compound & space group & case & method & average nearest-neighbor distance at the 3-coordinate dopant site [Å] & relative change in volume per atom [%] \\
\hline
AsTe2 & C2/m & Br substituting for Te (3-fold site), 1 in 24 & DFT (r2SCAN) & 3.035 & 1.191 \\